Calculated properties

* CdSn₂S₃ (I4/mmm, #139): r2SCAN unit cell volume 284.1 Å³, number of formula units Z 2